Computed values

1. LiGd₃SiS₇ (space group P6₃): r²SCAN electron density of states mass 1.3 m_e, effective density of conduction states at 300 K 3.6e+19 per cm³, distance to the next conduction band of its spin 0.10 eV, distance to the conduction bottom of the other spin 0.06 eV, hole mass 1.7 m_e, hole density of states mass 1.9 m_e